Ba$_3$BeN$_2$Se (P4/mmm) by LDA => cell volume V 169.1 Å³, number of atoms in the cell 7
Na$_2$H$_2$SbCl (Pm) by PBE => cell volume V 139.9 Å³, number of atoms in the cell 6
BaCaCuO$_3$ (C2/m) by r2SCAN => cell volume V 350.0 Å³, number of atoms in the cell 24
VMoN$_2$ (P$\bar{3}$m1) by PBEsol => cell volume V 36.63 Å³, number of formula units Z 1
Sn$_4$S$_4$SeTe$_3$ (Cm) by PBEsol => cell volume V (24 atoms) 642.7 Å³
Co$_3$Si (P6$_3$/mmc) by r2SCAN => cell volume V 84.72 Å³, number of atoms in the cell 8, volume per atom 10.59 Å³
Eu$_2$CdP$_2$ (Cmc2$_1$) by PBE+U => cell volume V (Z = 4) 530.0 Å³
La4Ti3O12 (R-3) by PBE => cell volume V (hexagonal axes) 715.6 Å³, number of atoms in the cell 57
sodium zinc arsenate (NaZnAsO$_4$) (I$\bar{4}$) by SevenNet-l3i5 (machine-learned potential) => cell volume V (Z = 2) 213.4 Å³, volume per atom 15.24 Å³
Ti$_2$NbVSi$_8$ (C222) by PBEsol => cell volume V 328.6 Å³, number of formula units Z 2
Al$_8$SiCN$_4$S$_2$ (Amm2) by PBEsol => cell volume V 440.4 Å³, number of formula units Z 2
Hf$_2$ZrNi$_4$Si$_4$ (Immm) by HSE06 => cell volume V (Z = 2) 306.4 Å³, volume per atom 13.93 Å³